1. WMoSe2S2 (space group P-6m2): HSE06+D3 conventional cell volume (6 atoms) 106.4 Å³
2. monoclinic VH4O2Cl2 (space group C2/m, monoclinic): HSE06 hybrid DFT (remark: not the ground state) conventional cell volume 244.9 Å³, number of atoms in the cell 18, volume per atom 13.61 Å³